Simulation summary

r2SCAN run on tetragonal Sc5Ni2Ge (space group I4/mcm, no. 140) finished: energy width ΔE of the hyperbolic window = 0.00 eV, avg. Im ε_inter for λ from 800 to 2500 nm = 37